First-principles data

We ran r2SCAN on a (11-20) slab of rhombohedral Mo4Ru (space group R-3m) and found that its work function is 4.62 eV.
We ran r2SCAN on the (11-21) surface of HoPdIn (space group P-62m) (ending in 2 Pd over 2 Ho) and found that its work function is 3.64 eV.